DFT results

At the r2SCAN+rVV10 level, Y2Se2S (space group Immm) shows a vibrational contribution to the free energy at 50 K of 29 meV per atom, a vibrational contribution to the free energy at 100 K of 24 meV per atom, a vibrational contribution to the free energy at 200 K of 4 meV per atom, a vibrational contribution to the free energy at 298 K of -27 meV per atom, a vibrational contribution to the free energy at 600 K of -166 meV per atom and a vibrational contribution to the free energy at 1000 K of -410 meV per atom. According to r2SCAN+U, monoclinic Cr2F5 (space group C2/c) has a hull distance of 10 meV per atom and a density of 3.70 g/cc. According to r2SCAN meta-GGA, BaTaF7 (space group P21/m) has an effective electron mass at 4° to the c direction of 7.8 mₑ and an electron effective mass along [010] of 16 mₑ. According to HSE06 hybrid DFT, the (100) surface of Na2MgSnSe4 (space group I-4) (6.9 Å film) has a theoretical band-gap energy of 2.71 eV. According to HSE06 with spin–orbit coupling, electrons in Li2CaSiO4 (space group I-42m) has a Seebeck coefficient (1e+18 cm⁻³ doping, 300 K) of -403 uV/K, a Seebeck coefficient (1e+19 cm⁻³ doping, 300 K) of -213 uV/K and a Seebeck coefficient (1e+20 cm⁻³ doping, 300 K) of -67 uV/K. At the r2SCAN+rVV10 level, Po (space group R-3m) shows a L* of 99, a colour parameter a* of 0.00, a CIELAB b* of 0.00 and a C* (CIELAB color) of 0.00. According to DFT (PBEsol), monoclinic NaGaAs (space group C2/m) (-3% (001) biaxial strain, out-of-plane dimension fixed) (remark: without LO-TO splitting) has a highest-frequency Γ mode without LO–TO splitting of 277 cm-1. According to GAM, rhombohedral InGa3P3Sb (space group R3m) (under biaxial strain of +1% in the (0001) plane) has a lowest ω_opt(Γ) (< 0 if imaginary) of 45.20 cm-1. According to r2SCAN meta-GGA, orthorhombic Zr6SnBi (space group Amm2) has a volume of 22.7 Å³ per atom. At the r2SCAN+U level, orthorhombic CuNi3O6 (space group Cmmm) shows a resistivity–mean free path product along the worst axis of 384 ×10⁻¹⁶ Ω m² and a charge-current spin polarization P_j of -96 %. At the r2SCAN meta-GGA level, monoclinic NiPd2Cu6 (space group C2/m) shows a volume of 12.2 Å³ per atom. At the r2SCAN+rVV10 level, rhombohedral Na3Ce3PaS8 (space group R-3m) shows a volume of 25.9 Å³ per atom. At the r2SCAN+rVV10 level, a FeAs2(010)/Cu2MgSiS4(110) stack shows an ideal work of separation of 0.72 J m⁻², a shortest interatomic distance across the interface of 2.34 angstrom and an interface dipole of 0.16 eV. At the r2SCAN meta-GGA level, orthorhombic Y3Ag (space group Immm) shows a DOS at E_F of 1.19 per eV per atom. At the r2SCAN meta-GGA level, hexagonal NbNiCu (space group P6/mmm) shows a DOS at E_F of 0.80 per eV per atom. At the HSE06 hybrid DFT level, orthorhombic YAuOS (space group Cmme) (+2% (001) biaxial strain, out-of-plane dimension fixed) shows a theoretical E_g^dir of 1.342 eV, an energy relative to the unstrained structure of 8.861 meV per atom and an average in-plane normal stress (+ tensile, − compressive) of 4.018 GPa.